r2SCAN with HSE06 band edges run on LuYO₂(O₂) (Cm, no. 8), point defect N_O, 2a site at x = 0.59, y = 0, z = 0.78, in equilibrium with the competing phases the host would decompose into (remark: further charges may be stable) finished: defect formation energy at the valence band maximum (q = +2) = 1.77 eV, defect formation energy at the valence band maximum (q = +1) = 2.32 eV, defect formation energy at the valence band maximum (q = 0) = 4.45 eV, defect formation energy at the valence band maximum (q = -1) = 7.10 eV
r2SCAN+rVV10 with HSE06 band edges run on Ag2InAlSe4 (I-4), interstitial H, in the growth that favours it most finished: defect formation energy at the valence band maximum (q = +1) = 0.64 eV, defect formation energy at the valence band maximum (q = -1) = 3.17 eV
r2SCAN with HSE06 band edges run on Ti₂Ir₂BiAs (Pm, no. 6), point defect V_Ir, Wyckoff position 1a at (0.74, 0, 0.01), chemical potentials most favourable to the defect finished: defect formation energy at the valence band maximum (q = +1) = 0.36 eV, defect formation energy at the valence band maximum (q = 0) = 1.15 eV, defect formation energy at the valence band maximum (q = -1) = 2.16 eV, defect formation energy at the valence band maximum (q = -2) = 3.36 eV
r2SCAN+rVV10 with HSE06 band edges run on SiAs₄Se₈ (F-43m, no. 216), point defect As_Si, under the most favorable growth conditions for the defect finished: defect formation energy at the valence band maximum (q = +1) = 0.10 eV, defect formation energy at the valence band maximum (q = -1) = 0.54 eV